At the r2SCAN+rVV10 level, PdGeS<sub>3</sub> [C2/m, #12] (evaluated at temperature T = 600 K) shows a median speed (heat carriers along the best direction) of 2.8 km/s and a median lifetime (heat carriers along the best direction) of 9.7 ps.
According to hybrid DFT (HSE06), Rb<sub>6</sub>PtGe<sub>2</sub>O<sub>2</sub>S<sub>6</sub> [P-1, #2] has a calculated least direct gap of 3.42 eV and a calculated band gap with spin-orbit coupling of 3.35 eV.